TiTaSi2 in Pmm2; PET-OMAD-S (machine-learned potential) (remark: doubtful: it relaxed to a cell whose proportions differ from the given one's by over 8%); unit cell volume: 60.23 Å³; number of atoms in the cell: 4
YCrGe3 in P6_3/mmc; PBEsol; unit cell volume: 174.3 Å³; number of formula units Z: 2; volume per atom: 17.43 Å³